Computed values

compound; space group; case; method; remark; result
α-Bi2O2(SeO3); -; Li at an interstitial site; r2SCAN+rVV10 with HSE06 band edges; further charges may be stable; "ZPL for capture of a valence-band hole (initial charge state 0) 3.18 eV; structural relaxation energy after a defect of charge 0 captures a hole 1.86 eV; ⟨ħω⟩ (h⁺ capture, initial q = 0) 40 meV; lower-bound Huang-Rhys factor for capture of a hole by the defect with charge 0 46.0; crossing-point barrier for nonradiative multiphonon hole capture by the center in charge state 0 0.24 eV; E_em (radiative h⁺ capture, initial charge 0) 1.32 eV"
Bi2Si3O9; P6_3/m; vacant Bi site; r2SCAN with HSE06 band edges; further charges may be stable; "ZPL energy for electron capture by the -2 charge state 2.85 eV; structural relaxation energy after a defect of charge -2 captures an electron 1.62 eV; mean energy of the phonons coupled to electron capture by a center of charge -2 69 meV; classical barrier for nonradiative electron capture in the -2 charge state 0.24 eV; peak emission energy E_em for electron capture at charge -2 (if radiative) 1.23 eV; luminescence band width at room temperature for capture of an electron by the defect with charge -2 0.84 eV"
AgCd2AlS4; I-42m; Al vacancy; r2SCAN with HSE06 band edges; further charges may be stable; "ZPL energy for electron capture by the 0 charge state 1.25 eV; structural relaxation energy after a defect of charge 0 captures an electron 0.21 eV; mean energy of the phonons coupled to electron capture by a center of charge 0 26 meV; lower limit of the Huang-Rhys parameter for electron capture at q = 0 8.1; classical barrier for nonradiative electron capture in the 0 charge state 1.26 eV; peak emission energy E_em for electron capture at charge 0 (if radiative) 1.04 eV"
ZnAl2O4 spinel; -; vacant Zn site; r2SCAN with HSE06 band edges; -; "ZPL energy for electron capture by the -1 charge state 3.55 eV; structural relaxation energy after a defect of charge -1 captures an electron 1.24 eV; mean energy of the phonons coupled to electron capture by a center of charge -1 79 meV; lower limit of the Huang-Rhys parameter for electron capture at q = -1 15.8; classical barrier for nonradiative electron capture in the -1 charge state 1.07 eV; peak emission energy E_em for electron capture at charge -1 (if radiative) 2.31 eV"
BaGe2O5; Cmce; vacant Ba site; r2SCAN with HSE06 band edges; -; "ZPL energy for electron capture by the -1 charge state 2.44 eV; structural relaxation energy after a defect of charge -1 captures an electron 1.30 eV; mean energy of the phonons coupled to electron capture by a center of charge -1 55 meV; lower limit of the Huang-Rhys parameter for electron capture at q = -1 23.8; classical barrier for nonradiative electron capture in the -1 charge state 0.25 eV; peak emission energy E_em for electron capture at charge -1 (if radiative) 1.14 eV"
BaNb2O6; Pbam; C incorporated on the O sublattice, Wyck. 4h, x/a = 0.2, y/b = 0.54, z/c = 0.5; r2SCAN with HSE06 band edges; further charges may be stable; "ZPL for capture of a valence-band hole (initial charge state +2) 2.32 eV; structural relaxation energy after a defect of charge +2 captures a hole 1.27 eV; ⟨ħω⟩ (h⁺ capture, initial q = +2) 70 meV; lower-bound Huang-Rhys factor for capture of a hole by the defect with charge +2 18.1"
SrZrF6; Cmme; Cr on Zr's site; r2SCAN with HSE06 band edges; -; "ZPL energy for electron capture by the 0 charge state 4.92 eV; structural relaxation energy after a defect of charge 0 captures an electron 2.16 eV; mean energy of the phonons coupled to electron capture by a center of charge 0 56 meV; lower limit of the Huang-Rhys parameter for electron capture at q = 0 38.4; classical barrier for nonradiative electron capture in the 0 charge state 0.88 eV; peak emission energy E_em for electron capture at charge 0 (if radiative) 2.76 eV"
Y2Te3; R-3m; Zr incorporated on the Y sublattice; r2SCAN+rVV10 with HSE06 band edges; further charges may be stable; "ZPL for capture of a valence-band hole (initial charge state 0) 1.19 eV; structural relaxation energy after a defect of charge 0 captures a hole 0.18 eV; ⟨ħω⟩ (h⁺ capture, initial q = 0) 19 meV; lower-bound Huang-Rhys factor for capture of a hole by the defect with charge 0 9.0; crossing-point barrier for nonradiative multiphonon hole capture by the center in charge state 0 1.48 eV; E_em (radiative h⁺ capture, initial charge 0) 1.02 eV"
Sr5CaAl2O8F2; Fmm2; Cr incorporated on the Al sublattice; r2SCAN with HSE06 band edges; -; "ZPL for capture of a valence-band hole (initial charge state 0) 3.27 eV; structural relaxation energy after a defect of charge 0 captures a hole 1.44 eV; ⟨ħω⟩ (h⁺ capture, initial q = 0) 69 meV; lower-bound Huang-Rhys factor for capture of a hole by the defect with charge 0 20.9; crossing-point barrier for nonradiative multiphonon hole capture by the center in charge state 0 0.58 eV; E_em (radiative h⁺ capture, initial charge 0) 1.82 eV"
BaMgO2; P4/nmm; O interstitial; r2SCAN with HSE06 band edges; further charges may be stable; "ZPL for capture of a valence-band hole (initial charge state -1) 2.45 eV; crossing-point barrier for nonradiative multiphonon hole capture by the center in charge state -1 0.04 eV"
ordered Ga0.25Al0.75As; P-43m; Eu incorporated on the Ga sublattice; r2SCAN with HSE06 band edges; -; "ZPL energy for electron capture by the 0 charge state 1.02 eV; structural relaxation energy after a defect of charge 0 captures an electron 0.11 eV; peak emission energy E_em for electron capture at charge 0 (if radiative) 0.91 eV; luminescence band width at room temperature for capture of an electron by the defect with charge 0 0.18 eV"
Sn(SeO3)2; P2_1/c; Sb incorporated on the Sn sublattice; r2SCAN with HSE06 band edges; -; "ZPL for capture of a valence-band hole (initial charge state -1) 3.13 eV; structural relaxation energy after a defect of charge -1 captures a hole 1.13 eV; ⟨ħω⟩ (h⁺ capture, initial q = -1) 63 meV; lower-bound Huang-Rhys factor for capture of a hole by the defect with charge -1 17.9; crossing-point barrier for nonradiative multiphonon hole capture by the center in charge state -1 0.88 eV; E_em (radiative h⁺ capture, initial charge -1) 2.00 eV"
Cs2Ac2ZrSe6; C2/m; Ac vacancy; r2SCAN+rVV10 with HSE06 band edges; further charges may be stable; "ZPL for capture of a valence-band hole (initial charge state 0) 1.36 eV; structural relaxation energy after a defect of charge 0 captures a hole 1.25 eV"
3C-SiC; -; F incorporated on the C sublattice; r2SCAN with HSE06 band edges; further charges may be stable; "ZPL for capture of a valence-band hole (initial charge state +2) 1.15 eV; structural relaxation energy after a defect of charge +2 captures a hole 0.15 eV; E_em (radiative h⁺ capture, initial charge +2) 1.00 eV; free-to-bound emission linewidth at room temperature (hole capture in charge state +2) 0.21 eV"
Bi3(TeO6)(BO3); P6_3; Co incorporated on the Te sublattice; r2SCAN with HSE06 band edges; further charges may be stable; "ZPL for capture of a valence-band hole (initial charge state -3) 2.05 eV; structural relaxation energy after a defect of charge -3 captures a hole 0.60 eV; ⟨ħω⟩ (h⁺ capture, initial q = -3) 55 meV; lower-bound Huang-Rhys factor for capture of a hole by the defect with charge -3 10.9; E_em (radiative h⁺ capture, initial charge -3) 1.45 eV"
Mg2HfO4; C2/m; vacant O site, lattice site 4i, frac. coords [0.16, 0, 0.32]; r2SCAN with HSE06 band edges; further charges may be stable; "ZPL for capture of a valence-band hole (initial charge state +1) 3.09 eV; structural relaxation energy after a defect of charge +1 captures a hole 1.37 eV; ⟨ħω⟩ (h⁺ capture, initial q = +1) 54 meV; lower-bound Huang-Rhys factor for capture of a hole by the defect with charge +1 25.5; crossing-point barrier for nonradiative multiphonon hole capture by the center in charge state +1 0.54 eV; E_em (radiative h⁺ capture, initial charge +1) 1.72 eV"
CaCrO4; I4_1/amd; F incorporated on the O sublattice; r2SCAN with HSE06 band edges; -; "ZPL for capture of a valence-band hole (initial charge state 0) 2.32 eV; structural relaxation energy after a defect of charge 0 captures a hole 0.86 eV; ⟨ħω⟩ (h⁺ capture, initial q = 0) 80 meV; lower-bound Huang-Rhys factor for capture of a hole by the defect with charge 0 10.7; crossing-point barrier for nonradiative multiphonon hole capture by the center in charge state 0 0.62 eV; E_em (radiative h⁺ capture, initial charge 0) 1.46 eV"
AlN; P42/mnm; Al vacancy; r2SCAN with HSE06 band edges; -; "ZPL energy for electron capture by the -2 charge state 1.72 eV; structural relaxation energy after a defect of charge -2 captures an electron 0.68 eV; mean energy of the phonons coupled to electron capture by a center of charge -2 84 meV; lower limit of the Huang-Rhys parameter for electron capture at q = -2 8.1; classical barrier for nonradiative electron capture in the -2 charge state 0.40 eV; peak emission energy E_em for electron capture at charge -2 (if radiative) 1.04 eV"
MgSeO4; Cmcm; vacant O site, Wyckoff position 8f (0, 0.24, 0.04); r2SCAN with HSE06 band edges; further charges may be stable; "ZPL energy for electron capture by the +1 charge state 4.41 eV; structural relaxation energy after a defect of charge +1 captures an electron 1.16 eV; mean energy of the phonons coupled to electron capture by a center of charge +1 71 meV; lower limit of the Huang-Rhys parameter for electron capture at q = +1 16.3; classical barrier for nonradiative electron capture in the +1 charge state 2.27 eV; peak emission energy E_em for electron capture at charge +1 (if radiative) 3.25 eV"
Y2(CO3)3; I2_13; Cu at an interstitial site; r2SCAN with HSE06 band edges; further charges may be stable; "ZPL for capture of a valence-band hole (initial charge state -1) 4.79 eV; structural relaxation energy after a defect of charge -1 captures a hole 1.42 eV; ⟨ħω⟩ (h⁺ capture, initial q = -1) 81 meV; crossing-point barrier for nonradiative multiphonon hole capture by the center in charge state -1 2.00 eV; E_em (radiative h⁺ capture, initial charge -1) 3.37 eV; free-to-bound emission linewidth at room temperature (hole capture in charge state -1) 0.83 eV"
Na5Pr4Si4O16F; I-4; vacant Si site; r2SCAN with HSE06 band edges; -; "ZPL for capture of a valence-band hole (initial charge state -4) 3.20 eV; structural relaxation energy after a defect of charge -4 captures a hole 1.15 eV; ⟨ħω⟩ (h⁺ capture, initial q = -4) 36 meV; lower-bound Huang-Rhys factor for capture of a hole by the defect with charge -4 32.1; crossing-point barrier for nonradiative multiphonon hole capture by the center in charge state -4 0.92 eV; E_em (radiative h⁺ capture, initial charge -4) 2.05 eV"
zinc blende CdS; -; Ta at an interstitial site; r2SCAN with HSE06 band edges; further charges may be stable; "ZPL energy for electron capture by the +4 charge state 1.12 eV; structural relaxation energy after a defect of charge +4 captures an electron 0.34 eV; mean energy of the phonons coupled to electron capture by a center of charge +4 30 meV; classical barrier for nonradiative electron capture in the +4 charge state 0.45 eV; peak emission energy E_em for electron capture at charge +4 (if radiative) 0.78 eV; luminescence band width at room temperature for capture of an electron by the defect with charge +4 0.33 eV"
Cs3ZnH5; I4/mcm; Mn on Zn's site; r2SCAN with HSE06 band edges; -; "ZPL energy for electron capture by the +1 charge state 3.40 eV; structural relaxation energy after a defect of charge +1 captures an electron 1.60 eV; mean energy of the phonons coupled to electron capture by a center of charge +1 71 meV; classical barrier for nonradiative electron capture in the +1 charge state 0.51 eV; peak emission energy E_em for electron capture at charge +1 (if radiative) 1.80 eV; luminescence band width at room temperature for capture of an electron by the defect with charge +1 0.85 eV"
Li4InAsO6; C2; F incorporated on the O sublattice, 4c position, (x, y, z) = (0.22, 0.01, 0.73); r2SCAN with HSE06 band edges; -; "ZPL for capture of a valence-band hole (initial charge state -1) 3.39 eV; structural relaxation energy after a defect of charge -1 captures a hole 1.51 eV; ⟨ħω⟩ (h⁺ capture, initial q = -1) 59 meV; lower-bound Huang-Rhys factor for capture of a hole by the defect with charge -1 25.6; crossing-point barrier for nonradiative multiphonon hole capture by the center in charge state -1 0.59 eV; E_em (radiative h⁺ capture, initial charge -1) 1.88 eV"
Bi4V2O11; P-1; Cl incorporated on the O sublattice, lattice site 2i, frac. coords [0.02, 0.76, 0.49]; r2SCAN with HSE06 band edges; further charges may be stable; "ZPL for capture of a valence-band hole (initial charge state 0) 2.76 eV; structural relaxation energy after a defect of charge 0 captures a hole 0.72 eV; ⟨ħω⟩ (h⁺ capture, initial q = 0) 77 meV; crossing-point barrier for nonradiative multiphonon hole capture by the center in charge state 0 1.45 eV; E_em (radiative h⁺ capture, initial charge 0) 2.04 eV; free-to-bound emission linewidth at room temperature (hole capture in charge state 0) 0.58 eV"
Mg2GeO4; Fd-3m; vacant Mg site; r2SCAN with HSE06 band edges; further charges may be stable; "ZPL energy for electron capture by the -1 charge state 2.73 eV; structural relaxation energy after a defect of charge -1 captures an electron 1.17 eV; mean energy of the phonons coupled to electron capture by a center of charge -1 67 meV; lower limit of the Huang-Rhys parameter for electron capture at q = -1 17.6; classical barrier for nonradiative electron capture in the -1 charge state 0.52 eV; peak emission energy E_em for electron capture at charge -1 (if radiative) 1.56 eV"
BaGaF5; P212121; Zn on Ga's site; r2SCAN with HSE06 band edges; "further charges may be stable; Its formation energy is below zero at every Fermi level, so either the crystal takes up this defect in bulk, or a competing phase that would limit it isn't listed"; "ZPL energy for electron capture by the 0 charge state 4.92 eV; structural relaxation energy after a defect of charge 0 captures an electron 1.69 eV; mean energy of the phonons coupled to electron capture by a center of charge 0 59 meV; lower limit of the Huang-Rhys parameter for electron capture at q = 0 28.8; classical barrier for nonradiative electron capture in the 0 charge state 1.54 eV; peak emission energy E_em for electron capture at charge 0 (if radiative) 3.23 eV"
Mg2HgZnS4; I-42m; vacant Zn site; r2SCAN with HSE06 band edges; further charges may be stable; "ZPL energy for electron capture by the -1 charge state 1.33 eV; structural relaxation energy after a defect of charge -1 captures an electron 0.56 eV; mean energy of the phonons coupled to electron capture by a center of charge -1 26 meV; lower limit of the Huang-Rhys parameter for electron capture at q = -1 21.7; classical barrier for nonradiative electron capture in the -1 charge state 0.27 eV; peak emission energy E_em for electron capture at charge -1 (if radiative) 0.78 eV"
B-Ta2O5; -; C at an interstitial site; r2SCAN with HSE06 band edges; -; "ZPL for capture of a valence-band hole (initial charge state 0) 2.93 eV; structural relaxation energy after a defect of charge 0 captures a hole 1.52 eV; E_em (radiative h⁺ capture, initial charge 0) 1.41 eV; free-to-bound emission linewidth at room temperature (hole capture in charge state 0) 0.85 eV"
KSi2P3; C2/c; Si-on-P antisite, Wyckoff position 8f (0.13, 0.19, 0.32); r2SCAN with HSE06 band edges; -; "ZPL for capture of a valence-band hole (initial charge state -1) 1.03 eV; structural relaxation energy after a defect of charge -1 captures a hole 0.38 eV; ⟨ħω⟩ (h⁺ capture, initial q = -1) 31 meV; lower-bound Huang-Rhys factor for capture of a hole by the defect with charge -1 12.4; crossing-point barrier for nonradiative multiphonon hole capture by the center in charge state -1 0.27 eV; E_em (radiative h⁺ capture, initial charge -1) 0.65 eV"
CsSi(P2O7)F; P2_1; vacant F site; r2SCAN with HSE06 band edges; -; "ZPL for capture of a valence-band hole (initial charge state 0) 4.90 eV; structural relaxation energy after a defect of charge 0 captures a hole 2.35 eV; ⟨ħω⟩ (h⁺ capture, initial q = 0) 76 meV; crossing-point barrier for nonradiative multiphonon hole capture by the center in charge state 0 0.70 eV; E_em (radiative h⁺ capture, initial charge 0) 2.56 eV; free-to-bound emission linewidth at room temperature (hole capture in charge state 0) 1.05 eV"
NaZnPO4; P2_1/c; Cl incorporated on the O sublattice, 4e site (0.31, 0.64, 0.09); r2SCAN with HSE06 band edges; -; "ZPL for capture of a valence-band hole (initial charge state -1) 3.50 eV; structural relaxation energy after a defect of charge -1 captures a hole 1.78 eV; ⟨ħω⟩ (h⁺ capture, initial q = -1) 48 meV; crossing-point barrier for nonradiative multiphonon hole capture by the center in charge state -1 0.42 eV; E_em (radiative h⁺ capture, initial charge -1) 1.72 eV; free-to-bound emission linewidth at room temperature (hole capture in charge state -1) 0.80 eV"